film of YCuO2(11-22) on AlSb(100) by r2SCAN+rVV10 with HSE06 band edges → ΔEv (YCuO2 relative to AlSb) -1.64 eV, ΔEc (YCuO2 relative to AlSb) 0.74 eV
C2/c Y2MoO6(010) on P21/c TaON(100) by r2SCAN+rVV10 with HSE06 band edges → ΔEv (Y2MoO6 relative to TaON) -0.655 eV, ΔEc (Y2MoO6 relative to TaON) -0.401 eV
film of CaSe(100) on GaAs(110) by r2SCAN+rVV10 with HSE06 band edges → ΔEv (CaSe relative to GaAs) -0.00249 eV, ΔEc (CaSe relative to GaAs) 1.54 eV
film of PbZrO3(001) on orthorhombic perovskite BaTiO3(010) by r2SCAN+rVV10 with HSE06 band edges → ΔEv (PbZrO3 relative to BaTiO3) 1.91 eV, ΔEc (PbZrO3 relative to BaTiO3) 1.93 eV